Computed values

Q: What does r2SCAN+rVV10 give for amorphous SiO2–MgO–Al2O3 (64.6 mol% SiO2, 29.6 mol% MgO, 5.8 mol% Al2O3) (remark: a learned potential made the glass; this method failed its lab check; its conductivities tend to be low)?
A: The Allen-Feldman thermal conductivity at 300 K is 0.991 W/(m K) and the thermal diffusivity at 300 K is 0.488 mm²/s.

Task: estimate the r2SCAN+rVV10 result for amorphous As41Te59 (remark: a learned potential made the glass; this method failed its lab check; its conductivities tend to be low).
Answer: Allen-Feldman thermal conductivity at 300 K 0.129 W/(m K) and thermal diffusivity at 300 K 0.105 mm²/s

Task: estimate the r2SCAN+rVV10 result for amorphous TiO2–Nb2O5–La2O3 (69.3 mol% TiO2, 24.2 mol% Nb2O5, 6.5 mol% La2O3) (remark: a learned potential made the glass; this method failed its lab check; its conductivities tend to be low).
Answer: Allen-Feldman thermal conductivity at 300 K 0.904 W/(m K) and thermal diffusivity at 300 K 0.378 mm²/s

Task: estimate the r2SCAN+rVV10 result for amorphous Nb2O5–Ta2O5 (53 mol% Nb2O5, 47 mol% Ta2O5) (remark: a learned potential made the glass; the cells have voids; this method failed its lab check; its conductivities tend to be low).
Answer: Allen-Feldman thermal conductivity at 300 K 0.664 W/(m K) and thermal diffusivity at 300 K 0.322 mm²/s

Task: estimate the r2SCAN+rVV10 result for amorphous Hf0.66Si0.21Al0.13O1.66N0.18 (remark: a learned potential made the glass; this method failed its lab check; its conductivities tend to be low).
Answer: Allen-Feldman thermal conductivity at 300 K 0.753 W/(m K) and thermal diffusivity at 300 K 0.312 mm²/s

Task: estimate the r2SCAN+rVV10 result for amorphous C21H35Si44 (density 1.864 g/cm³) (remark: a learned potential made the glass; the alloy has partly unmixed; this method failed its lab check; its conductivities tend to be low).
Answer: Allen-Feldman thermal conductivity at 300 K 0.479 W/(m K) and thermal diffusivity at 300 K 0.288 mm²/s

Q: What does r2SCAN+rVV10 give for amorphous Ta2O5–SiO2–Al2O3–La2O3 (41.5 mol% Ta2O5, 46.2 mol% SiO2, 6.2 mol% Al2O3, 6.2 mol% La2O3) (remark: a learned potential made the glass; this method failed its lab check; its conductivities tend to be low)?
A: The Allen-Feldman thermal conductivity at 300 K is 0.606 W/(m K) and the thermal diffusivity at 300 K is 0.307 mm²/s.

Task: estimate the r2SCAN+rVV10 result for amorphous Ge42Te20S38 (at.%) (remark: a learned potential made the glass; this method failed its lab check; its conductivities tend to be low).
Answer: Allen-Feldman thermal conductivity at 300 K 0.177 W/(m K) and thermal diffusivity at 300 K 0.130 mm²/s

Task: estimate the r2SCAN+rVV10 result for amorphous Ta2O5–Al2O3 (55 mol% Ta2O5, 45 mol% Al2O3) (remark: a learned potential made the glass; this method failed its lab check; its conductivities tend to be low).
Answer: Allen-Feldman thermal conductivity at 300 K 0.751 W/(m K) and thermal diffusivity at 300 K 0.329 mm²/s

Task: estimate the r2SCAN+rVV10 result for amorphous 5Li2O·95GeO2 (remark: a learned potential made the glass; the cells have voids; this method failed its lab check; its conductivities tend to be low).
Answer: Allen-Feldman thermal conductivity at 300 K 0.573 W/(m K) and thermal diffusivity at 300 K 0.303 mm²/s

Task: estimate the r2SCAN+rVV10 result for amorphous C57N19Si16B8 (density 2.788 g/cm³) (remark: a learned potential made the glass; the alloy has partly unmixed; this method failed its lab check; its conductivities tend to be low).
Answer: Allen-Feldman thermal conductivity at 300 K 1.58 W/(m K) and thermal diffusivity at 300 K 0.766 mm²/s

Task: estimate the r2SCAN+rVV10 result for amorphous Hf0.52Si0.48O0.8N0.8 (remark: a learned potential made the glass; this method failed its lab check; its conductivities tend to be low).
Answer: Allen-Feldman thermal conductivity at 300 K 0.723 W/(m K) and thermal diffusivity at 300 K 0.318 mm²/s

Task: estimate the r2SCAN+rVV10 result for amorphous Ge9As19S72 (at.%) (remark: a learned potential made the glass; this method failed its lab check; its conductivities tend to be low).
Answer: Allen-Feldman thermal conductivity at 300 K 0.172 W/(m K) and thermal diffusivity at 300 K 0.125 mm²/s

Q: What does r2SCAN+rVV10 give for amorphous Hf0.7Al0.22Zr0.08O1.15N0.49 (remark: a learned potential made the glass; this method failed its lab check; its conductivities tend to be low)?
A: The Allen-Feldman thermal conductivity at 300 K is 0.809 W/(m K) and the thermal diffusivity at 300 K is 0.324 mm²/s.

Task: estimate the r2SCAN+rVV10 result for amorphous As15Te33Se26S26 (at.%) (remark: a learned potential made the glass; this method failed its lab check; its conductivities tend to be low).
Answer: Allen-Feldman thermal conductivity at 300 K 0.138 W/(m K) and thermal diffusivity at 300 K 0.108 mm²/s

Task: estimate the r2SCAN+rVV10 result for amorphous SiO2–K2O–P2O5 (71 mol% SiO2, 19.4 mol% K2O, 9.7 mol% P2O5) (remark: a learned potential made the glass; this method failed its lab check; its conductivities tend to be low).
Answer: Allen-Feldman thermal conductivity at 300 K 0.581 W/(m K) and thermal diffusivity at 300 K 0.339 mm²/s

Q: What does r2SCAN+rVV10 give for amorphous Ga28Ge8Si20Se44 (at.%) (remark: a learned potential made the glass; this method failed its lab check; its conductivities tend to be low)?
A: The Allen-Feldman thermal conductivity at 300 K is 0.244 W/(m K) and the thermal diffusivity at 300 K is 0.160 mm²/s.

Q: What does r2SCAN+rVV10 give for amorphous HfO2–MgO (50 mol% HfO2, 50 mol% MgO) (remark: a learned potential made the glass; this method failed its lab check; its conductivities tend to be low)?
A: The Allen-Feldman thermal conductivity at 300 K is 0.891 W/(m K) and the thermal diffusivity at 300 K is 0.341 mm²/s.

Q: What does r2SCAN+rVV10 give for amorphous Hf52Ba48 oxide (remark: a learned potential made the glass; this method failed its lab check; its conductivities tend to be low)?
A: The Allen-Feldman thermal conductivity at 300 K is 0.534 W/(m K) and the thermal diffusivity at 300 K is 0.272 mm²/s.

Task: estimate the r2SCAN+rVV10 result for amorphous ZnO–GeO2–WO3 (52 mol% ZnO, 28 mol% GeO2, 20 mol% WO3) (remark: a learned potential made the glass; this method failed its lab check; its conductivities tend to be low).
Answer: Allen-Feldman thermal conductivity at 300 K 0.620 W/(m K) and thermal diffusivity at 300 K 0.262 mm²/s

Q: What does r2SCAN+rVV10 give for amorphous HfO2–TiO2–TeO2 (18 mol% HfO2, 7 mol% TiO2, 75 mol% TeO2) (remark: a learned potential made the glass; this method failed its lab check; its conductivities tend to be low)?
A: The Allen-Feldman thermal conductivity at 300 K is 0.529 W/(m K) and the thermal diffusivity at 300 K is 0.253 mm²/s.

Task: estimate the r2SCAN+rVV10 result for amorphous As5Te49Se46 (at.%) (remark: a learned potential made the glass; this method failed its lab check; its conductivities tend to be low).
Answer: Allen-Feldman thermal conductivity at 300 K 0.138 W/(m K) and thermal diffusivity at 300 K 0.114 mm²/s

Task: estimate the r2SCAN+rVV10 result for amorphous Hf0.61La0.39O0.92N0.59 (remark: a learned potential made the glass; this method failed its lab check; its conductivities tend to be low).
Answer: Allen-Feldman thermal conductivity at 300 K 0.744 W/(m K) and thermal diffusivity at 300 K 0.337 mm²/s

Task: estimate the r2SCAN+rVV10 result for amorphous Ge24Sb19Se44S13 (at.%) (remark: a learned potential made the glass; this method failed its lab check; its conductivities tend to be low).
Answer: Allen-Feldman thermal conductivity at 300 K 0.156 W/(m K) and thermal diffusivity at 300 K 0.115 mm²/s

Q: What does r2SCAN+rVV10 give for amorphous In2O3–Al2O3–SnO2 (73.4 mol% In2O3, 10.1 mol% Al2O3, 16.5 mol% SnO2) (remark: a learned potential made the glass; this method failed its lab check; its conductivities tend to be low)?
A: The Allen-Feldman thermal conductivity at 300 K is 0.767 W/(m K) and the thermal diffusivity at 300 K is 0.311 mm²/s.

Q: What does r2SCAN+rVV10 give for amorphous ZrO2–HfO2–La2O3 (56.5 mol% ZrO2, 30.5 mol% HfO2, 13 mol% La2O3) (remark: a learned potential made the glass; this method failed its lab check; its conductivities tend to be low)?
A: The Allen-Feldman thermal conductivity at 300 K is 0.850 W/(m K) and the thermal diffusivity at 300 K is 0.353 mm²/s.

Q: What does r2SCAN+rVV10 give for amorphous Al89La11 oxide (remark: a learned potential made the glass; this method failed its lab check; its conductivities tend to be low)?
A: The Allen-Feldman thermal conductivity at 300 K is 1.26 W/(m K) and the thermal diffusivity at 300 K is 0.523 mm²/s.

Q: What does r2SCAN+rVV10 give for amorphous Sb41Te59 (remark: a learned potential made the glass; this method failed its lab check; its conductivities tend to be low)?
A: The Allen-Feldman thermal conductivity at 300 K is 0.161 W/(m K) and the thermal diffusivity at 300 K is 0.141 mm²/s.

Q: What does r2SCAN+rVV10 give for amorphous Sn60In26Ga14 oxide (remark: a learned potential made the glass; this method failed its lab check; its conductivities tend to be low)?
A: The Allen-Feldman thermal conductivity at 300 K is 0.820 W/(m K) and the thermal diffusivity at 300 K is 0.329 mm²/s.

Q: What does r2SCAN+rVV10 give for amorphous In2O3-SnO2 (molar ratio 33.3:66.7) (remark: a learned potential made the glass; this method failed its lab check; its conductivities tend to be low)?
A: The Allen-Feldman thermal conductivity at 300 K is 0.800 W/(m K) and the thermal diffusivity at 300 K is 0.322 mm²/s.

Task: estimate the r2SCAN+rVV10 result for amorphous B63H30N7 (density 1.746 g/cm³) (remark: a learned potential made the glass; this method failed its lab check; its conductivities tend to be low).
Answer: Allen-Feldman thermal conductivity at 300 K 0.751 W/(m K) and thermal diffusivity at 300 K 0.351 mm²/s

Q: What does r2SCAN+rVV10 give for amorphous Ga18Ge35Te26Se21 (at.%) (remark: a learned potential made the glass; this method failed its lab check; its conductivities tend to be low)?
A: The Allen-Feldman thermal conductivity at 300 K is 0.191 W/(m K) and the thermal diffusivity at 300 K is 0.136 mm²/s.